DFT results

When C40 TiSi2 is calculated with DFT (PBEsol), the net magnetisation is 0.00 μB per formula unit.

When Sb2Se2ICl [Pmn21] is calculated with r2SCAN+rVV10, the net magnetisation is 0.00 μB per formula unit.

When Zn3V [P63/mmc] is calculated with r2SCAN meta-GGA, the net magnetisation is 0.00 μB per formula unit.

When Pd9Mn2W [P4/mmm] is calculated with r2SCAN meta-GGA, the net magnetisation is 0.00 μB per formula unit.

We ran DFT (PBEsol) on FeMnTa2 [P4/mmm] and found that its net magnetisation is 0.73 μB per formula unit.

We ran TASK on NiFe2B [Pnma] and found that its net magnetisation is 5.22 μB per formula unit.

We ran r2SCAN+rVV10 on Sc3Rb4O6 [P-62m] and found that its net magnetisation is 0.00 μB per formula unit.

When Sn2Au3La [P6/mmm] is calculated with r2SCAN meta-GGA, the net magnetisation is 0.00 μB per formula unit.

When HfCrO2 [P321] is calculated with DFT (PBEsol) (remark: another spin order may be lower), the net magnetisation is 2.17 μB per formula unit.

When PbMgLi2 [F-43m] is calculated with r2SCAN meta-GGA, the net magnetisation is 0.00 μB per formula unit.

We ran DFT (PBEsol) on CoFe4Mn6Ge [Amm2] (remark: another spin order may be lower) and found that its net magnetisation is 18.47 μB per formula unit.

We ran HSE06 hybrid DFT on Ga4Li3NaTe8 [P-4] and found that its net magnetisation is 0.00 μB per formula unit.

When ZnRh3Sr2 [R-3m] is calculated with r2SCAN+rVV10, the net magnetisation is 0.00 μB per formula unit.

We ran r2SCAN+U on FeMnKO4 [P21/m] (remark: the magnetic order is undecided) and found that its net magnetisation is 2.00 μB per formula unit.

We ran r2SCAN+rVV10 on GaZnAsS [R3m] and found that its net magnetisation is 0.00 μB per formula unit.

We ran DFT-LDA on Fe5InAl4 [P4/mmm] (remark: another spin order may be lower) and found that its net magnetisation is 5.3 μB per formula unit.